compound  symmetry  system  method  result
Bi2InS4F  C2/m  -  r²SCAN  mean net atomic charge of Bi from Bader analysis 1.48 e; mean net atomic charge of In from Bader analysis 1.44 e; mean net atomic charge of S from Bader analysis -0.89 e; mean net atomic charge of F from Bader analysis -0.82 e
Zr2VS4  C2/m  -  r²SCAN  dNN(V–S) 2.46 Å; dNN(Zr–S) 2.55 Å
Bi2RuFeO6  P4/mmm  at 10 GPa  r²SCAN  average volume per atom 11.6 Å3/atom
MnIrPtGa  I-4m2  -  r²SCAN  450 nm reflectance 60 %; 550 nm reflectance 58 %; 633 nm reflectance 55 %; 650 nm reflectance 54 %
YSc2Pd4Al  R-3m  -  r²SCAN  mean net atomic charge of Y from Bader analysis 1.69 e; mean net atomic charge of Sc from Bader analysis 1.59 e; mean net atomic charge of Pd from Bader analysis -1.57 e; mean net atomic charge of Al from Bader analysis 1.41 e
La4IrSeS2  P2/m  +2.4% uniaxial strain along [001]  GGA-PBEsol  average volume per atom 26.0 Å3/atom
ordered Ga0.3Al0.7  C2/m  -  r²SCAN  average Bader volume per Ga atom 19.7 Å^3; average Bader volume per Al atom 14.7 Å^3
BaGa2O4  Cmc2_1  -  r²SCAN  elastic constant C11 112 GPa; elastic constant C12 50.9 GPa; elastic constant C13 36.9 GPa; elastic constant C22 161 GPa; elastic constant C23 77.1 GPa; elastic constant C33 140 GPa
rhombohedral K2LiAlF6  R-3m  -  r²SCAN  bulk modulus B0 52 GPa
YAlO3  P3m1  -3% biaxial strain in the (0001) plane  GGA-PBEsol  strain energy 21.12 meV per atom; average in-plane stress (tensile positive) -9.692 GPa
BeFeGeO4  R3  -  r²SCAN+U  magnetic moment 0.00 Bohr magnetons per atom
Hf6Cu7Zn16  Fm-3m  -  r²SCAN  450 nm reflectance 57 %; 550 nm reflectance 54 %; 633 nm reflectance 58 %; 650 nm reflectance 58 %